DFT results

La₂Ta₃O₈S₂ (Pnnm) by DFT-r2SCAN -> hole effective mass along the c axis 38 mₑ
BaCoWO₆ (C2) by r2SCAN+U -> hole effective mass at 16° from the a axis 3.2 mₑ, hole effective mass mh* at 16° from the (001) normal 7.3 mₑ, mh* along b 7.6 mₑ